Calculated properties

According to DFT (PBE), LiF has a cell volume V (Z = 4) of 67.28 Å³. According to DFT-LDA, TaNbN2 (space group #156) has a cell volume V of 50.60 Å³, a number of formula units Z of 1 and a volume per atom of 12.65 Å³. At the r2SCAN meta-GGA level, SrLuCuS3 (space group #63) shows a conventional cell volume of 506.6 Å³ and a number of atoms in the cell of 24. According to DFT (PBEsol), LaZn3Si2 (space group #191) has a unit cell volume (Z = 1) of 105.8 Å³. According to PET-OMat-S (machine-learned potential), Cu8Ga (space group I4/mmm) has a volume of the unit cell of 218.6 Å³ and a number of atoms in the cell of 18. According to DFT (PBEsol), cubic KGeI3 has a cell volume (5 atoms) of 198.7 Å³ and a volume per atom of 39.74 Å³. According to r2SCAN meta-GGA, ZnIrSbO6 (space group #102) has a cell volume V of 198.7 Å³ and a number of atoms in the cell of 18. At the r2SCAN meta-GGA level, Ca2Zn5Si3 (space group #115) shows a unit-cell volume of 181.7 Å³, a number of formula units Z of 1 and a volume per atom of 18.17 Å³. At the r2SCAN meta-GGA level, Li2Ni6O7 (space group #225) shows a volume of the conventional unit cell (60 atoms) of 520.2 Å³. According to PET-OMAD-S (machine-learned potential), HfNb3N4 (space group Pmmm) has a unit cell volume of 85.69 Å³ and a number of atoms in the cell of 8. At the WC level, Ga3AlP2Bi2 (space group #156) shows a conventional cell volume of 207.4 Å³, a number of atoms in the cell of 8 and a volume per atom of 25.92 Å³. At the r2SCAN meta-GGA level, Ti5Mo3 (space group #65) shows a unit cell volume (Z = 2) of 258.4 Å³. According to DFT (PBEsol), BeCd3SeTe3 (space group #38) has a cell volume (Z = 2) of 469.4 Å³. According to DFT (PBEsol), phi-AgIn2 has a conventional cell volume of 261.0 Å³ and a number of atoms in the cell of 12. At the DFT (PBEsol) level, La2Y2AlGa3 (space group #115) shows a cell volume V of 191.6 Å³, a number of atoms in the cell of 8 and a volume per atom of 23.95 Å³. According to DFT-LDA, Al2MoO6 (space group P-31m) has a unit cell volume (9 atoms) of 81.72 Å³. At the rigid-ion Morse (force field) level, Ca2SiGeO6 (space group #225) shows a unit-cell volume of 403.2 Å³ and a number of formula units Z of 4. According to PET-OMAD-S (machine-learned potential), SiGe3 (space group R3m) has a volume of the conventional unit cell (hexagonal axes, 24 atoms) of 527.3 Å³. At the r2SCAN+rVV10+SOC level, Y2AuIn (space group #123) shows a unit cell volume (4 atoms) of 97.74 Å³. At the r2SCAN meta-GGA level, Co2Ga2Ge (space group #164) shows a unit cell volume (Z = 1) of 66.40 Å³. According to PET-MAD-S 1.6 (machine-learned potential), hexagonal TiB2 has a cell volume (3 atoms) of 25.61 Å³. According to DFT (PBEsol), Hf2Ta3NbC6 (space group #6) has a unit cell volume (12 atoms) of 136.1 Å³. At the DFT (PBEsol) level, SnGeO4 (space group #113) shows a unit cell volume of 129.4 Å³ and a number of formula units Z of 2. According to r2SCAN meta-GGA, Ta4NbPt (space group #38) has a cell volume V (Z = 2) of 208.9 Å³.